{"compound": "largely disordered AuTi/ZrO2 interface, interfacial oxygen 2 nm⁻²", "method": "r2SCAN with HSE06 band edges", "remark": "a learned potential made the glass; doubtful", "p-type Schottky barrier height [eV]": 3.998}
{"compound": "crystalline MoNbN2 on amorphous ZrO2", "method": "r2SCAN with HSE06 band edges", "remark": "a learned potential made the glass; doubtful", "p-type Schottky barrier height [eV]": 4.315}
{"compound": "tetragonal MnAl (201) contact to cubic CsPbF3 (110)", "method": "r2SCAN+rVV10 with HSE06 band edges", "remark": "this method failed a lab check: a barrier's change between two metals on one substrate", "p-type Schottky barrier height [eV]": 0.70}
{"compound": "NbTi/HfSiO4 interface", "method": "r2SCAN with HSE06 band edges", "remark": "a learned potential made the glass; doubtful", "p-type Schottky barrier height [eV]": 4.764}
{"compound": "AlCa/ZrO2 interface", "method": "r2SCAN with HSE06 band edges", "remark": "a learned potential made the glass; doubtful", "p-type Schottky barrier height [eV]": 4.343}
{"compound": "crystalline Nb3TaC4 on amorphous HfO2 with 2 O/nm² between them", "method": "r2SCAN with HSE06 band edges", "remark": "a learned potential made the glass; doubtful", "p-type Schottky barrier height [eV]": 2.935}
{"compound": "Os3Lu/HfO2 interface", "method": "r2SCAN with HSE06 band edges", "remark": "a learned potential made the glass; doubtful", "p-type Schottky barrier height [eV]": 4.103}
{"compound": "Cu (110)/ML BiOI contact", "method": "r2SCAN+rVV10 with HSE06 band edges", "remark": "this method failed a lab check: a barrier's change between two contacts, against spectra", "p-type Schottky barrier height [eV]": 2.681}
{"compound": "Hf0.9Ca0.1O1.16N0.5 on 4H-SiC", "method": "r2SCAN with hybrid band edges", "remark": "a learned potential made the glass", "valence band step from Hf0.9Ca0.1O1.16N0.5 to 4H-SiC [eV]": 1.158}
{"compound": "crystalline Hf3ZrC4/HfO2 interface, interfacial oxygen 4.5 nm⁻²", "method": "r2SCAN with HSE06 band edges", "remark": "a learned potential made the glass; doubtful", "p-type Schottky barrier height [eV]": 4.561}
{"compound": "SrTi/HfSiO4 interface", "method": "r2SCAN with HSE06 band edges", "remark": "a learned potential made the glass; doubtful", "p-type Schottky barrier height [eV]": 5.20}
{"compound": "Al0.5In0.5O1.09N0.27 on GaN", "method": "r2SCAN with hybrid band edges", "remark": "a learned potential made the glass", "valence band step from Al0.5In0.5O1.09N0.27 to GaN [eV]": 0.673}
{"compound": "Ru3Nb/ZrO2 interface", "method": "r2SCAN with HSE06 band edges", "remark": "a learned potential made the glass; doubtful", "p-type Schottky barrier height [eV]": 3.587}
{"compound": "BiIn on amorphous SiO2", "method": "r2SCAN with HSE06 band edges", "remark": "a learned potential made the glass; doubtful", "p-type Schottky barrier height [eV]": 5.16}
{"compound": "crystalline MoAlC2/Al2O3 interface, interfacial oxygen 7 nm⁻²", "method": "r2SCAN with HSE06 band edges", "remark": "a learned potential made the glass; doubtful", "p-type Schottky barrier height [eV]": 3.489}
{"compound": "TiW on amorphous Al2O3", "method": "r2SCAN with HSE06 band edges", "remark": "a learned potential made the glass; doubtful", "p-type Schottky barrier height [eV]": 4.647}
{"compound": "hexagonal Dy (0001) contact to orthorhombic SnS (100)", "method": "r2SCAN+rVV10 with HSE06 band edges", "remark": "this method failed a lab check: a barrier's change between two metals on one substrate; 4f levels left out", "p-type Schottky barrier height [eV]": 0.77}
{"compound": "crystalline Ru3Zr on amorphous ZrO2", "method": "r2SCAN with HSE06 band edges", "remark": "a learned potential made the glass; doubtful", "p-type Schottky barrier height [eV]": 3.723}